DFT results

r2SCAN+rVV10 gives monoclinic Bi1 S6 Sb3 (space group #11) an elastic modulus c46 of 8.0 GPa.

PET-OMat-S (machine-learned potential) gives trigonal Mn2 Ni9 Pt1 (space group #164) an atomic volume of 11.6 Å³/atom.

r2SCAN predicts that a (031) slab of orthorhombic B5 Ir3 Mo2 (space group #44) (terminated by half a layer of B, with Ir beneath) has an electron work function of 5.33 eV.

r2SCAN with HSE06 band edges gives the Os–AlGaAs2(110) interface (remark: this method failed a lab check: a barrier's change between two contacts on one III–V crystal; this method failed a lab check: a barrier's change between two nitrides or other such compounds on Si or Ge) a barrier height Φ_Bn of 0.67 eV and a barrier height Φ_Bp of 1.07 eV.

r2SCANh gives Ag2SnTe2Se (space group Cmc21) a heat of formation of -0.23 eV/atom.

PBEsol predicts that rhombohedral Na1 O2 Tl1 (space group #160) has an atomic volume of 13.9 Å³/atom.

r2SCAN+rVV10 predicts that the (151) surface of Tl4SeI2 (space group Cmce) (remark: perhaps lowered by a distortion) has a surface energy γ of 0.18 J/m².

r2SCAN gives a La3Cd/HfO2 stack (remark: a learned potential made the glass; this method failed a lab check: effective work function on HfO₂) an effective work function of 3.254 eV.

r2SCAN predicts that tetragonal Ag1 Cu4 Ge3 La2 (space group #115) has a ρλ product along the least favorable axis of 27.9 ×10⁻¹⁶ Ω m².

r2SCAN+rVV10 with HSE06 band edges gives a rhombohedral Ti5Al2C3(0001) contact to hexagonal CdS(10-10) (remark: this method failed a lab check: a barrier's change between two metals on one substrate) a barrier height Φ_Bn of 0.58 eV and a barrier height Φ_Bp of 1.61 eV.

r2SCAN+rVV10 gives the (1-10) surface of SrP15 (space group P-1) (ending in half a plane of Sr over P) an electron work function of 2.73 eV.

r2SCAN gives hexagonal Al1 Zn1 Zr1 (space group #194) a real part of the dielectric constant at a wavelength of 633 nm of 3.6 and an imaginary part of the dielectric function at 633 nm of 19.

r2SCAN predicts that rhombohedral Cs2 F12 Na1 Sc3 (space group #166) has a hole effective mass in the ab plane of 20 mₑ and a c-axis hole mass m_h,c of 4.4 mₑ.

r2SCAN gives a (110) slab of cubic Fe1 Pd7 (space group #225) (terminated by half a layer of Pd, with FePd3 beneath) an outward shift δz of outer Pd atoms with respect to mid-slab of -0.14 Å.

r2SCAN + spin-orbit coupling gives holes in orthorhombic O7 Sr2 Ta2 (space group #63) a largest ratio of power factor to scattering time at 300 K of 12 ×10¹⁰ W/(m K² s), a largest ratio of power factor to scattering time at 600 K of 25 ×10¹⁰ W/(m K² s) and a largest ratio of power factor to scattering time at 900 K of 35 ×10¹⁰ W/(m K² s).

r2SCAN gives orthorhombic Ca3 Cd1 S4 (space group #47) (remark: doubtful) a hole effective mass (harmonic mean over directions) of 0.786 mₑ.

SevenNet-l3i5+D3(BJ) (machine-learned potential) gives Sn2SiGeO8 (space group I-4m2) a heat of formation of -1.88 eV/atom.

r2SCAN+rVV10 gives triclinic Pr2(C2O4)3·6H2O (space group #2) a per-atom electron population of the occupied O(2p) states of 4.8 and an occupied O 2p band center relative to the valence band maximum of -3.52 eV.

MS2 predicts that cubic Ta (space group #229) has a net spin moment of 0.00 μB/atom.

HSE06 with r2SCAN's spin-orbit shift gives BiClTe on ZrS3 a calculated band gap E_g of ZrS3 of 2.01 eV and a calculated band gap E_g of BiClTe of 1.54 eV.

MS-B86bl gives cubic Ca1 Mg3 (space group #225) a calculated VBM–CBM gap of 0.00 eV.

r2SCAN predicts that WRu2Zn (space group Fm-3m) has a K_0 of 282 GPa.

r2SCAN+rVV10 gives orthorhombic Ag1 Au1 Ru2 Se5 (space group #29) a heat of formation of -0.33 eV/atom.

r2SCAN shifted to the HSE06 gap predicts that trigonal Ac1 Cs3 O8 Ta2 (space group #164) has a refractive index in the long-wavelength limit of 1.76, a high-frequency dielectric constant of 3.10, a n(589 nm) of 1.78, a long-wavelength Δn of 0.036, a birefringence at 589 nm of 0.038 and an Abbe value of 45.